A (0 0 1)-oriented surface of YFeAl4 (Pmma) (6.7 Å slab) was studied in PBEsol+DMFT, where its Sommerfeld coefficient equals 11.622 mJ/(mol K²).